Al5C3N(0001)/MgTiO3(0001); r²SCAN+rVV10; work of separation (WoS): 0.92 J/m²; shortest interatomic distance across the interface: 2.05 Å; interface dipole: 0.85 eV